1. CaRhSi2 in Pnma: r²SCAN ΔEf -0.77 eV/atom